DFT results

Q: What does DFT (PBEsol) give for WTi2Pt in P4/mmm?
A: The wavenumber of the lowest-lying optical phonon at the Brillouin zone centre (negative if imaginary) is 133.9 1/cm, the orientation-averaged linear thermal expansion coefficient αL(300 K) is 7.365 ×10⁻⁶ K⁻¹, the heat-capacity-weighted average of the mode Grüneisen parameters at 300 K is 1.854, the heat capacity Cp at 300 K is 95.84 J/(mol K) and the S at 298.15 K is 128.40 J/(mol K).

Task: estimate the r2SCAN meta-GGA result for tetragonal Al5P2As2Sb in I-4m2, no. 119.
Answer: wavenumber of the lowest-lying optical phonon at the Brillouin zone centre (negative if imaginary) 67.68 1/cm, orientation-averaged linear thermal expansion coefficient αL(300 K) 3.537 ×10⁻⁶ K⁻¹, heat-capacity-weighted average of the mode Grüneisen parameters at 300 K 0.523, heat capacity Cp at 300 K 216.1 J/(mol K) and S at 298.15 K 259.3 J/(mol K)